Calculations on an As atom occupying a P lattice site in Ba3P3Sn (#14) (Wyckoff position 4e (0.34, 0.03, 0.08), at the chemical potential limit most favorable to the defect) with r2SCAN+rVV10 with HSE06 band edges yield a formation energy with the Fermi level at midgap of 0.07 eV.
With r2SCAN with HSE06 band edges, we obtain for a Se atom occupying a P lattice site in Ag2Cd3P10 (#160) (9b position, fractional coordinates 0.18, 0.82, 0.24) a luminescence band width at 300 K for capture of a hole by the defect with charge 0 of 0.29 eV.
With DFT (r2SCAN), we obtain for AuIn4Zn (#123) an ε2^inter(3 eV) of 9.1 and an ε2^inter(5 eV) of 2.6.
Calculations on the AgBiF4 (100) surface (#109) (11.5 Å thick) with DFT-PBEsol yield an average nearest-neighbor distance of 2.205 angstrom, a film thickness (nucleus to nucleus) of 10.24 angstrom and a smallest interatomic separation of 2.084 angstrom.
Calculations on Br2ClIn2Tl (#139) with hybrid DFT (HSE06) yield a theoretical minimum vertical gap between the valence and conduction bands of 1.70 eV, a theoretical Eg (with SOC) of 1.59 eV and a theoretical Eg^dir (with SOC) of 1.59 eV.
Calculations on MgAgZn2 (P4mm) with DFT (r2SCAN) yield a small-sphere absorption in water over the 400–700 nm range of 6.8 μm²/μm³ and a small-sphere absorption in water over the 700–1350 nm range of 2.6 μm²/μm³.
With r2SCAN+rVV10 with HSE06 band edges, we obtain for N on Se's site in Sc2GeSe4 (Fd-3m) an acceptor ionization energy (0/-) of 0.01 eV and a transition level ε(0/-) measured down from the CBM of 1.23 eV.
With DFT (LDA), we obtain for Al4Cu4Mo3V (#107) (under an applied pressure of 8 GPa) a N(E) within ~0.4 eV of EF of 0.488 states/eV per atom.
Calculations on HgS2Zn (#122) (T = 300 K) with DFT (r2SCAN) yield a third-order anharmonic force in classically sampled thermal configurations as a percent of the harmonic force of 24, a percentage share of four-phonon interactions in the scattering of heat-conducting phonons of 34 and a 100 × κC/(κP + κC) of 9.
With DFT (r2SCAN), we obtain for CCr3Ga (#63) an electric field gradient Vzz at Ga of 7.31 ×10²¹ V/m², a Ga quadrupolar asymmetry parameter ηQ of 0.52, a size of the Ga NMR quadrupolar coupling CQ of 30.2 MHz, a highest ν_NQR(Ga) of 15.8 MHz, an electric field gradient Vzz at C of 0.77 ×10²¹ V/m² and a C quadrupolar asymmetry parameter ηQ of 0.56.
With r2SCAN+rVV10, we obtain for F-43m ZnS(100) on Pnma YScO3(100), fit 2 a work per unit area to separate the interface into two free surfaces of 0.924 J m-2, a minimum distance across the interface d_min of 1.95 angstrom and an interfacial dipole energy of 1.01 eV.
With DFT (r2SCAN), we obtain for AgPPt3 (#12) an average volume per atom of 16.7 Å³ per atom.
With r2SCAN with HSE06 band edges, we obtain for a S atom occupying a P lattice site in defect zinc-blende P4Si3 (in the growth regime where the defect forms most readily) (remark: further charges may be stable) a formation energy with the Fermi level at midgap of 0.63 eV.
Calculations on a rhombohedral Al4C3(0001)/cubic BP(111)A stack, fit 2 with r2SCAN+rVV10 yield a work per unit area to separate the interface into two free surfaces of 1.65 J m-2, a minimum distance across the interface d_min of 1.72 angstrom and an interfacial dipole energy of -1.65 eV.
With r2SCAN+rVV10 with HSE06 band edges, we obtain for the orthorhombic Sr3As4(110)/hexagonal InN(11-20) heterojunction a valence band offset (film relative to the substrate) of 0.97 eV and a conduction band offset (film relative to the substrate) of 1.41 eV.
Calculations on aluminium sulfide (#12) with r2SCAN-L yield a theoretical energy gap of 2.48 eV. Measurements on Al2S3 (α, P61) find a band gap of 4.1 eV (300 K).
Calculations on AuTiZr2 (#131) with PET-MAD-S 1.6 (machine-learned potential) (remark: without LO-TO splitting) yield a highest Γ-point phonon frequency of 267 cm⁻¹.
Calculations on CrHf2Ni (#123) with DFT (r2SCAN) yield an electric field gradient Vzz at Hf of 0.27 ×10²¹ V/m², a Hf quadrupolar asymmetry parameter ηQ of 0.00, a size of the Hf NMR quadrupolar coupling CQ of 22.2 MHz, a highest ν_NQR(Hf) of 4.75 MHz, an electric field gradient Vzz at Cr of 2.92 ×10²¹ V/m² and a Cr quadrupolar asymmetry parameter ηQ of 0.00.
Calculations on layered perovskite F4MgRb2 with DFT (r2SCAN) yield a √⟨u_c²⟩ of Rb at 298 K of 0.110 angstrom, a root-mean-square displacement of rubidium perpendicular to the c axis at 298 K of 0.112 angstrom, a √⟨u_c²⟩ of Mg at 298 K of 0.092 angstrom, a root-mean-square displacement of magnesium perpendicular to the c axis at 298 K of 0.086 angstrom, a √⟨u_c²⟩ of F at 298 K of 0.111 angstrom and a root-mean-square displacement of fluorine perpendicular to the c axis at 298 K of 0.112 angstrom.
With PET-OMAD-S (machine-learned potential), we obtain for NbMo2Cu (Ama2) an arithmetic mean of the Voigt and Reuss shear moduli of 73.38 GPa, a Young's modulus (Voigt–Reuss–Hill average) of 196.1 GPa, a Voigt-Reuss-Hill Poisson ratio ν_VRH of 0.336, a polycrystalline P-wave velocity of 5.540 km/s, a polycrystalline transverse sound velocity of 2.751 km/s and a Debye temperature ΘD from the average sound velocity of 373.4 K.
With DFT (r2SCAN), we obtain for a 2D sheet of MoNbS2Se2 a length of lattice vector a of 3.349 angstrom, a cell length b of 5.804 angstrom and a thickness t measured between outermost atomic centres of 3.212 angstrom.
With r2SCAN+D3(BJ), we obtain for Cl (C2/m) (remark: doubtful) a hole effective mass (harmonic mean over directions) of 1.200 m_0.
With r2SCAN+rVV10, we obtain for Rb2PtTeS (Imm2) a number of 5p electrons per tellurium atom in filled states of 4.7, a centroid of the occupied Te 5p PDOS (E_VBM = 0) of -2.44 eV, a number of 3p electrons per sulfur atom in filled states of 4.9 and a centroid of the occupied S 3p PDOS (E_VBM = 0) of -2.68 eV.
Calculations on Fe–Cu–B metallic glass (61 at.% Fe, 7 at.% Cu and 32 at.% B) with DFT (r2SCAN) (remark: a learned potential made the glass) yield a ρ of 7.197 g cm⁻³, a mean number of nearest neighbours of 11.815, an average nearest-neighbor bond length of 2.396 angstrom and a formation energy relative to the pure elements of 0.009 eV per atom.